| Crystal | Symmetry | Theory | E_form [eV per atom] |
|---|---|---|---|
| Ba₂PtCl₂ | P3̄m1, trigonal | r2SCAN+D3 | -2.01 |